DFT (r2SCAN) run on (301)-oriented Cu₈Mn surface [I4/mmm] finished: energy of hydrogen adsorption with the regularized-restored SCAN (r²SCAN) functional = -0.42 eV, energy of nitrogen adsorption with the regularized-restored SCAN (r²SCAN) functional = 0.45 eV, E_ads(H) − E_ads(N) (r2SCAN) = -0.871 eV
DFT (r2SCAN) run on (100)-oriented Ge₂MnNi₃ surface [P2₁/m], slab: large finished: energy of hydrogen adsorption with the regularized-restored SCAN (r²SCAN) functional = -0.05 eV, energy of chlorine adsorption with the regularized-restored SCAN (r²SCAN) functional = -0.66 eV, E_ads(H) − E_ads(Cl) (r2SCAN) = 0.62 eV